Computed values

We ran r2SCAN on La3CBi (space group Cmmm) and found that its cell volume (20 atoms) is 575.6 Å³.
When Mn₂GaB₂ (space group Cmmm, orthorhombic) is calculated with r2SCAN, the cell volume V is 99.50 Å³ and the number of formula units Z is 2.
When Ca5In (space group P-1) is calculated with PBEsol, the unit cell volume is 214.3 Å³, the number of formula units Z is 1 and the volume per atom is 35.72 Å³.
When KFeTa2O6 (space group Fm-3m) is calculated with r2SCAN (remark: not the ground state), the conventional cell volume (40 atoms) is 500.9 Å³.
When ordered PbSe₀.₇₅Te₀.₂₅ (space group R3̄m, rhombohedral) is calculated with PBEsol, the unit cell volume (hexagonal axes, 24 atoms) is 710.1 Å³ and the volume per atom is 29.59 Å³.
When Sn₂TiSe₆ (space group C2/m, monoclinic) is calculated with r2SCAN+rVV10, the unit cell volume (Z = 2) is 454.0 Å³.
We ran PET-OMAD-S+D3(BJ) (machine-learned potential) on Al3P2As (space group P3m1) and found that its conventional cell volume is 248.4 Å³, its number of formula units Z is 2 and its volume per atom is 20.70 Å³.
When Hf2C (space group P-3m1) is calculated with PET-OMAD-S (machine-learned potential), the unit-cell volume is 48.51 Å³ and the number of formula units Z is 1.